SrNb2O4 in #57, F replacing O, Wyckoff position 4d (0.49, 0.85, 0.25), growth conditions most favorable for the defect by r2SCAN with HSE06 band edges -> ΔEf(q = -1) with the Fermi energy at the VBM 2.49 eV